DFT results

Within LDA, ordered Sr$_{0.5}$Ca$_{0.5}$Si$_2$ (I$\bar{4}$m2) is found to have a unit cell volume of 245.8 Å³, a number of atoms in the cell of 12 and a volume per atom of 20.48 Å³.
Bi$_2$GeO$_5$ (Cmc2$_1$) was studied in r²SCAN+rVV10, where its unit cell volume equals 458.9 Å³, its number of formula units Z equals 4 and its volume per atom equals 14.34 Å³.
Within MS2, YHfGa$_6$ (P4/mmm) is found to have a unit cell volume (Z = 1) of 140.8 Å³.
Within r²SCAN+rVV10, Rb$_6$PdGe$_4$Cl$_{24}$ (C2/m) is found to have a unit cell volume (70 atoms) of 2004 Å³ and a volume per atom of 28.63 Å³.
Within HSE06, Au$_4$Al$_3$ (I4/mmm) is found to have a volume of the unit cell (Z = 2) of 229.9 Å³.
Within r²SCAN+rVV10, NaAuSc$_6$I$_{12}$ (R$\bar{3}$) is found to have a unit-cell volume (hexagonal axes, 60 atoms) of 1995 Å³ and a volume per atom of 33.25 Å³.
Rb$_2$PdSnBr$_6$ (Fm$\bar{3}$m) was studied in r²SCAN+rVV10, where its volume of the conventional unit cell (Z = 4) equals 1276 Å³.
lonsdaleite Si was studied in PBEsol, where its volume of the unit cell equals 80.22 Å³ and its number of atoms in the cell equals 4.
Within r2SCAN, Mn$_2$Ga$_3$ (I4/mmm) is found to have a volume of the unit cell (10 atoms) of 145.4 Å³.
quaternary Heusler VFeCoAl (F$\bar{4}$3m) was studied in r2SCAN, where its conventional cell volume equals 188.3 Å³, its number of atoms in the cell equals 16 and its volume per atom equals 11.77 Å³.
Within r2SCAN, Pb2HfTiO6 (I4/m) is found to have a volume of the unit cell of 259.9 Å³, a number of formula units Z of 2 and a volume per atom of 13.00 Å³.
LuSc$_2$N (R$\bar{3}$m) was studied in HSE06, where its conventional cell volume (hexagonal axes, Z = 3) equals 231.2 Å³.
Na$_5$Ca$_4$(AsO$_4$)$_4$F (I$\bar{4}$) was studied in r2SCAN, where its unit cell volume (Z = 2) equals 786.0 Å³.
MgNb$_2$B$_6$ (P6/mmm) was studied in LDA, where its cell volume V (Z = 1) equals 79.92 Å³ and its volume per atom equals 8.880 Å³.
Within PBE, EuNi2Ru2B4 (P42mc) is found to have a volume of the unit cell (Z = 2) of 200.7 Å³.
Within rev-vdW-DF2, 1T-NbSe$_2$ is found to have a volume of the conventional unit cell (3 atoms) of 64.56 Å³.